| Formula | Space group | Theory | Magnetic-ion character at the poorer band edge in DMFT, set to 0 if gapless or if a wide band determines the gap [%] |
|---|---|---|---|
| Th4NiGe8 | Pmm2 | PBEsol+DMFT at 600 K with a fixed double counting | 0.00 |